* BaSn12Te13 (space group R-3): r2SCAN+rVV10 unit cell volume (hexagonal axes, 78 atoms) 2546 Å³
* LaIn2Ga4 (space group Cmm2, no. 35): PBEsol unit cell volume (28 atoms) 613.9 Å³, volume per atom 21.93 Å³
* HfSn3O8 (space group I-42m, no. 121): PBE unit cell volume (24 atoms) 283.1 Å³
* Au3TaSe2Te2 (space group Cmm2, no. 35): PBEsol unit cell volume 453.5 Å³, number of atoms in the cell 16, volume per atom 28.34 Å³
* CrMoO6 (space group P4212): MACE-MPA-0 (machine-learned potential) unit cell volume 225.8 Å³, number of atoms in the cell 16
* Ga4AlIn3As4Sb4 (space group Cm): PBEsol unit cell volume 901.0 Å³, number of formula units Z 2
* silver(II) sulfate (space group P-1, no. 2): r2SCAN+D4 unit cell volume (12 atoms) 173.9 Å³, volume per atom 14.49 Å³
* Ba3Ti3O6(BO3)2 (space group P-62m, no. 189): r²SCAN unit cell volume 255.8 Å³, number of formula units Z 1
* Ba4Sr3CaBi4 (space group I-42m, no. 121): r²SCAN unit cell volume 1009 Å³, number of formula units Z 2
* spinel LiTi2O4 (space group Fd-3m): r²SCAN unit cell volume 590.2 Å³, number of formula units Z 8
* barium pyroborate (space group P-1, no. 2): r2SCAN+rVV10 unit cell volume (Z = 2) 275.4 Å³
* Hf2Co4P3 (space group P-62m, no. 189): r²SCAN unit cell volume 448.6 Å³, number of formula units Z 4
* Cu2SiO3 (space group Cmc21, no. 36): r2SCAN+D3(BJ) unit cell volume (24 atoms) 297.4 Å³
* Ta6AlSiC4 (space group P-6m2, no. 187): PBE unit cell volume (12 atoms) 158.2 Å³, volume per atom 13.18 Å³
* Nb2RuCo3 (space group R-3m, no. 166): PBEsol unit cell volume (hexagonal axes, 18 atoms) 233.9 Å³
* Ba2Pb2Ta3NbO12 (space group I4mm, no. 107): r²SCAN unit cell volume 543.2 Å³, number of formula units Z 2
* cubic Laves phase YNi2: optPBE-vdW unit cell volume 373.5 Å³, number of atoms in the cell 24
* NaMg5 (space group P-62m, no. 189): PET-OMAD-S (machine-learned potential) unit cell volume (Z = 1) 142.4 Å³
* PdCoOS (space group R3m, no. 160): PBE unit cell volume (hexagonal axes, 12 atoms) 158.4 Å³
* PtTe (space group R-3m): RPBE unit cell volume (hexagonal axes, Z = 6) 302.6 Å³
* NbVWMo (space group F-43m, no. 216): r²SCAN unit cell volume (16 atoms) 250.1 Å³, volume per atom 15.63 Å³
* ordered In0.75Ga0.25As (space group P-4m2, no. 115): LDA unit cell volume (8 atoms) 210.2 Å³, volume per atom 26.28 Å³
* yttrium nickel borocarbide (space group I4/mmm, no. 139): MACE-MPA-0 (machine-learned potential) unit cell volume (12 atoms) 130.1 Å³
* AgMoPO4F2 (space group P-1, no. 2): r2SCAN+rVV10 unit cell volume (72 atoms) 953.3 Å³